According to r2SCAN meta-GGA, La2Pt4Zn3Ga (space group P-4m2) has a C11 of 146 GPa, a C12 of 98.4 GPa, a C13 of 115 GPa, a C33 of 161 GPa, a C44 of 31.9 GPa and a C66 of 14.7 GPa.

At the r2SCAN meta-GGA level, Ni3In2Te2 (space group R-3m) shows a C11 of 112 GPa, a C12 of 51.6 GPa, a C13 of 49.4 GPa, a C33 of 91.7 GPa, a C44 of 46.5 GPa and a C14 of -18.7 GPa.

According to r2SCAN meta-GGA, Mo2Rh3Ir3 (space group Amm2) has a C44 of 184 GPa, a C55 of 148 GPa and a C66 of 151 GPa.

According to r2SCAN+U, BaTiF5 (space group C2/c) has a C44 of 22.9 GPa, a C55 of 34.8 GPa, a C66 of 10.2 GPa, a C15 of 34.7 GPa, a C25 of -13.7 GPa and a C35 of -21.4 GPa.

According to r2SCAN meta-GGA, NbAs (space group P-6m2) has a C11 of 239 GPa, a C12 of 97.0 GPa, a C13 of 135 GPa, a C33 of 351 GPa and a C44 of 170 GPa.

At the r2SCAN meta-GGA level, EuScO3 (space group Pnma) shows a C11 of 287 GPa, a C12 of 121 GPa, a C13 of 118 GPa, a C22 of 270 GPa, a C23 of 113 GPa and a C33 of 268 GPa.

According to r2SCAN meta-GGA, SrLaNi2Sb2 (space group P-3m1) has a C11 of 131 GPa, a C12 of 78.2 GPa, a C13 of 38.6 GPa, a C33 of 97.3 GPa, a C44 of 35.6 GPa and a C14 of -3.2 GPa.

At the r2SCAN meta-GGA level, Co2GaSe4 (space group Fd-3m) shows a C11 of 121 GPa, a C12 of 73.9 GPa and a C44 of 55.0 GPa.

At the r2SCAN meta-GGA level, copper disulphide (space group C2/m) shows a C44 of 22.0 GPa, a C55 of 38.4 GPa, a C66 of 32.6 GPa, a C15 of -13.1 GPa, a C25 of 4.5 GPa and a C35 of 16.1 GPa.

At the r2SCAN meta-GGA level, GaAl (space group C2/m) shows a C11 of 97.2 GPa, a C12 of 66.4 GPa, a C13 of 61.5 GPa, a C22 of 89.9 GPa, a C23 of 62.7 GPa and a C33 of 93.5 GPa.

At the r2SCAN meta-GGA level, ZnGaAlSe4 (space group I-4) shows a C11 of 66.7 GPa, a C12 of 31.3 GPa, a C13 of 34.6 GPa, a C33 of 69.5 GPa, a C44 of 38.5 GPa and a C66 of 37.7 GPa.

At the r2SCAN meta-GGA level, RbGaCr2O8 (space group C2/m) shows a C44 of 19.8 GPa, a C55 of 13.4 GPa, a C66 of 23.7 GPa, a C15 of -10.0 GPa, a C25 of -2.1 GPa and a C35 of -3.5 GPa.

At the r2SCAN meta-GGA level, Na2ZnO2 (space group P21/c) shows a C44 of 35.6 GPa, a C55 of 28.8 GPa, a C66 of 35.8 GPa, a C15 of -3.5 GPa, a C25 of -1.4 GPa and a C35 of -1.2 GPa.

At the r2SCAN+rVV10 level, holmium monoantimonide (space group Fm-3m) shows a C11 of 170 GPa, a C12 of 17.8 GPa and a C44 of 29.4 GPa.

At the r2SCAN meta-GGA level, Ta4CrMn3 (space group P4/mmm) shows a C11 of 468 GPa, a C12 of 137 GPa, a C13 of 127 GPa, a C33 of 440 GPa, a C44 of 96.6 GPa and a C66 of 96.6 GPa.

According to r2SCAN meta-GGA, Fe2Sb3Se (space group Pm) has a C11 of 139 GPa, a C12 of 56.5 GPa, a C13 of 28.2 GPa, a C22 of 76.0 GPa, a C23 of 14.8 GPa and a C33 of 186 GPa.